Simulation summary

At the PBEsol level, tetragonal CdZn₄Se₄Te (I4̄m2) shows a bulk elastic modulus of 59 GPa.
At the HSE06 + SOC level, electrons in triclinic MgAl₂Te₃Se (P1) shows a Seebeck coefficient S at T = 600 K and doping concentration 1e+18 cm⁻³ of -525 μV K⁻¹, a Seebeck coefficient S at T = 600 K and doping concentration 1e+19 cm⁻³ of -333 μV K⁻¹, a Seebeck coefficient S at T = 600 K and doping concentration 1e+20 cm⁻³ of -183 μV K⁻¹ and a Seebeck coefficient S at T = 600 K and doping concentration 1e+21 cm⁻³ of -86 μV K⁻¹.
According to r2SCAN+rVV10, RbYHgBr6 (P-31c) has a 4p orbital population per Rb atom (occupied states) of 6.0, a barycentre of the filled part of the Rb 4p band referenced to the valence band edge Ev of -9.06 eV, a 4d orbital population per Y atom (occupied states) of 1.6, a 5d orbital population per Hg atom (occupied states) of 10, a barycentre of the filled part of the Hg 5d band referenced to the valence band edge Ev of -5.29 eV and a 4p orbital population per Br atom (occupied states) of 5.5.
At the r2SCAN+rVV10 shifted to the HSE06 gap level, orthorhombic TmAlS₃ (Ama2) shows a long-wavelength limit of the optical refractive index n∞ of 2.18, an ion-clamped dielectric constant of 4.74, a real part of the complex refractive index at 589 nm of 2.27, a long-wavelength Δn of 0.078, a birefringence at 589 nm of 0.090 and a νd of 18.